At the PBEsol level, HfGeSe (space group No. 129) shows a cell volume of 109.6 Å³ and a number of formula units Z of 2.
According to PW91, NaNbS2 (space group No. 194) has a cell volume (8 atoms) of 144.4 Å³.
According to MACE-MPA-0 (machine-learned potential), MgCd5S3Se3 (space group No. 6) has a cell volume of 332.5 Å³ and a number of atoms in the cell of 12.
According to r²SCAN+rVV10, BaMgTe2 (space group No. 26) has a cell volume (8 atoms) of 339.0 Å³.
According to BEEF-vdW, C16 Zr2Ni (space group I4/mcm) has a cell volume of 223.6 Å³ and a number of atoms in the cell of 12.
According to B3LYP, beta-Ge3N4 (space group No. 176) has a cell volume (Z = 2) of 176.3 Å³.
At the PBE level, Sr2NF (space group No. 166) shows a cell volume (hexagonal axes, Z = 3) of 232.1 Å³ and a volume per atom of 19.34 Å³.
According to r²SCAN+rVV10, NaLaS2 (space group I41/amd) has a cell volume of 401.9 Å³ and a number of atoms in the cell of 16.
At the MACE-MPA-0 (machine-learned potential) level, Rh6CoNiAl8 (space group No. 139) shows a cell volume (32 atoms) of 420.3 Å³.
At the r²SCAN+rVV10 level, ZrWS5 (space group No. 11) shows a cell volume (14 atoms) of 281.1 Å³.
At the rVV10 level, HfZrS2Se2 (space group Cm) shows a cell volume of 292.6 Å³, a number of formula units Z of 2 and a volume per atom of 24.39 Å³.
At the PBEsol level, ZnInAsSe (space group No. 160) shows a cell volume (hexagonal axes, 12 atoms) of 306.1 Å³.